With DFT-PBEsol, we obtain for NaLiZnSe₂ (C2/m, monoclinic) a cell volume V of 435.0 Å³ and a number of atoms in the cell of 20.